Calculated properties

| crystal | space group | functional | total spin moment [μB per formula unit] |
|---|---|---|---|
| PtSiO4 | Cmcm | r2SCAN | 0.00 |